Simulation summary

NbMo3S7Se (space group Pm), Bi substituting for Mo (next to 6 S), 1 in 6 by DFT-r2SCAN (remark: doubtful: it includes the strain energy of another functional's geometry) => substitution energy 5.2 eV
CaY$_2$ZrP$_4$ (space group P2/m), niobium-for-zirconium substitution, 1 out of 4 by PET-OMat-S (machine-learned potential) => substitution energy 1.7 eV
YPtCuGa$_2$ (space group P4/nmm), zirconium-for-yttrium substitution, 1 out of 6 by DFT-PBEsol (remark: doubtful: it relaxed to a cell whose proportions differ from the given one's by over 8%) => substitution energy 1.1 eV
AgBSe2, Ge substituting for B in a sheet, 1 in 8 by DFT-HSE06 => substitution energy 0.7 eV
Ti$_6$ZnBi (space group Pm-3), germanium-for-bismuth substitution, 1 out of 4 by OFR2 (remark: doubtful: it includes the strain energy of another functional's geometry) => substitution energy -1.4 eV
LiLaPtSn (space group F-43m), silver-for-platinum substitution, 1 out of 8 by PET-OMAD-S (machine-learned potential) => substitution energy 1.3 eV
Ba3Zn4Ga2 (space group C2/m), Al substituting for Zn (next to 2 Ga and 1 Zn), 1 in 12 by DFT-r2SCAN (remark: doubtful: it includes the strain energy of another functional's geometry) => substitution energy -0.2 eV
Mg$_2$Ti$_3$AlS$_8$ (space group R-3m), gold-for-magnesium substitution, 1 out of 4 by DFT-PBEsol => substitution energy 2.1 eV
NaH3N2C2O3 (space group P21/m), P substituting for O (site 1 of 3), 1 in 12 by DFT-PBEsol => substitution energy 4.0 eV
Ca3RhZn3 (space group P-1), Sr substituting for Ca (8-fold site), 1 in 12 by DFT-HSE06 => substitution energy 0.2 eV
SrI$_2$ (strontium iodide) (space group Pbca), tellurium-for-iodine substitution (3-fold site), 1 out of 16 by DFT-PBEsol => substitution energy 2.4 eV
PuCl$_3$ (plutonium trichloride) (space group P6$_3$/m), calcium-for-plutonium substitution, 1 out of 6 by PET-OMat-S (machine-learned potential) => substitution energy 0.0 eV
Ba$_2$MgAl$_7$ (space group P-4m2), lead-for-magnesium substitution, 1 out of 4 by DFT-PBEsol => substitution energy 0.0 eV
NbTe$_4$ (niobium tetratelluride) (space group C2/c), lutetium-for-niobium substitution, 1 out of 6 by PET-OMAD-S (machine-learned potential) => substitution energy -1.1 eV
La$_6$Ir$_2$CoAu (space group R3), lithium-for-gold substitution, 1 out of 4 by DFT-r2SCAN => substitution energy 1.8 eV
LiIrBi$_2$O$_6$ (space group R3), germanium-for-bismuth substitution (site 2 of 2), 1 out of 6 by DFT-r2SCAN => substitution energy -0.1 eV
Hf$_3$Zr$_3$C$_2$N$_4$ (space group P3m1), oxygen-for-carbon substitution (next to 6 Zr), 1 out of 6 by rMS-RPBEl (remark: doubtful: it includes the strain energy of another functional's geometry) => substitution energy -3.0 eV
Ca4MgAg5 (space group P4/mmm), Sr substituting for Ca (8-fold site), 1 in 16 by vdW-DF2 (remark: doubtful: it includes the strain energy of another functional's geometry) => substitution energy 0.2 eV
Ca$_2$Rh$_3$Zn (space group R-3m), gallium-for-zinc substitution, 1 out of 4 by DFT-HSE06 => substitution energy -0.9 eV
HfZr$_3$Sb$_2$P$_2$ (space group P3m1), selenium-for-phosphorus substitution (next to 3 Hf and 3 Zr), 1 out of 8 by DFT-PBEsol => substitution energy 0.7 eV
Hf$_3$Si$_2$ (space group P4/mbm), gallium-for-hafnium substitution (4-fold site), 1 out of 18 by DFT-r2SCAN => substitution energy 1.5 eV
perovskite YGaO3 (space group Pnma), S substituting for O (4-fold site), 1 in 24 by vdW-DF-cx (remark: doubtful: it includes the strain energy of another functional's geometry) => substitution energy 4.3 eV
wurtz-stannite Ag$_2$CdSiS$_4$, oxygen-for-sulfur substitution (site 1 of 3), 1 out of 16 by MACE-MPA-0+D3(BJ) (machine-learned potential) => substitution energy -1.5 eV
CsIn$_3$ (space group F222), gallium-for-indium substitution (6-fold site), 1 out of 18 by r2SCAN+rVV10 => substitution energy 0.2 eV
ilmenite cadmium metastannate, rhenium-for-cadmium substitution, 1 out of 8 by DFT-HSE06 (remark: doubtful: it includes the strain energy of another functional's geometry) => substitution energy 3.9 eV
U$_2$PN$_2$ (space group P-3m1), arsenic-for-phosphorus substitution, 1 out of 6 by DFT-r2SCAN (remark: doubtful: it includes the strain energy of another functional's geometry) => substitution energy 0.2 eV
Mg3AuN (space group Pm-3m), Cl substituting for N, 1 in 8 by DFT (LDA) (remark: doubtful: it includes the strain energy of another functional's geometry) => substitution energy 2.8 eV
Hf6PtGe2 (space group P31m), Ag substituting for Pt, 1 in 6 by r2SCAN+SOC (remark: doubtful: it includes the strain energy of another functional's geometry) => substitution energy 2.9 eV
InGa$_4$P$_4$As (space group Imm2), tin-for-gallium substitution (site 3 of 4), 1 out of 12 by PET-OMat-S (machine-learned potential) => substitution energy 1.0 eV
chalcopyrite cadmium germanium arsenide (space group I-42d), scandium-for-cadmium substitution, 1 out of 10 by DFT (LDA) (remark: doubtful: it includes the strain energy of another functional's geometry) => substitution energy -0.6 eV
Ru$_2$Ni$_5$Ge$_2$Si$_2$ (space group P3m1), manganese-for-nickel substitution (next to 1 Ge, 3 Ni, 6 Ru and 4 Si), 1 out of 15 by DFT-HSE06 (remark: doubtful) => substitution energy 0.0 eV
Pb$_2$TiSnO$_6$ (space group R3), aluminum-for-lead substitution (site 2 of 2), 1 out of 8 by DFT-HSE06 (remark: doubtful: it includes the strain energy of another functional's geometry) => substitution energy -1.8 eV